Calculated properties

Compound & Space group & System & Theory & Result \\
\hline
delafossite cuprous ferrite & - & - & r²SCAN+U & Λ50 (r2SCAN+U phonon BTE, 300 K) 80.0 nm; r2SCAN+U BTE 4ph share of heat-carrying phonon scattering at T = 300 K 20.0 % \\
tetragonal Ba3Sn2O7 & I4/mmm & (112) face, Ba (out of BaO) termination above O (out of BaO) and 2 O, from the bulk band edges & DFT-HSE06 & conduction band minimum below the vacuum level 1.53 eV \\
rhombohedral NaLa6OsI12 & R-3 & - & r²SCAN+rVV10 & stiffness coefficient c15 -1.3 GPa \\
Na2NiCuAs2 & P-6m2 & - & DFT-r2SCAN & V/N 19.9 A^3/atom \\